Computed values

BiInTeS2 (space group No. 11), N replacing Te (N(Te)) by HSE06 -> transition level above valence band (+1/-1) 0.52 eV, transition level below conduction band (+1/-1) 1.09 eV
ScVB3 (space group No. 63) by r²SCAN -> plasma frequency 3.95 eV, rms Fermi velocity 3.94 ×10⁵ m/s, resistivity times mean free path 13.5 ×10⁻¹⁶ Ω m², lowest plasma frequency 3.11 eV, highest plasma frequency 5.08 eV, resistivity times mean free path along best axis 8.03 ×10⁻¹⁶ Ω m²